{"formula": "La6Sb2TeS3", "sg": "C2/m", "xc": "HSE06", "calculated band gap E_g [eV]": 0.00}
{"formula": "cubic Fr2RbScI6 (francium rubidium scandium iodide)", "sg": "Fm-3m, #225", "xc": "HSE06", "calculated band gap E_g [eV]": 3.60}